Simulation summary

According to a learned potential, harmonic, at constant volume, without any electrons' part, on a structure that the potential relaxed and DFT didn't, CuLaOTe [P4/nmm] (element: Cu) has a lattice specific heat C$_v$ at 298 K (harmonic phonons, ML potential) of 91.6 J/(mol K). At the a learned potential, harmonic, at constant volume, without any electrons' part, on a structure that the potential relaxed and DFT didn't level, NbHf$_5$Ba$_5$KO$_{18}$ [Pmmm] shows a lattice specific heat C$_v$ at 298 K (harmonic phonons, ML potential) of 615 J/(mol K). According to a learned potential, harmonic, at constant volume, on a structure that the potential relaxed and DFT didn't, ordered Mg$_{0.75}$Zn$_{0.25}$O [Cm] has a lattice specific heat C$_v$ at 298 K (harmonic phonons, ML potential) of 36.4 J/(mol K). At the PET-MAD, harmonic, at constant volume, on a structure that the potential relaxed and DFT didn't level, Zn$_3$O$_2$Se [P2$_1$] shows a lattice specific heat C$_v$ at 298 K (harmonic phonons, ML potential) of 127.2 J/(mol K).